First-principles data

## Ba3BiP in Pnma, #62, neutral Ba monovacancy, 8d (0.19, 0.06, 0.69), Ba-rich chemical potentials
r2SCAN+rVV10 results
formation energy before geometry optimization: 4.83 eV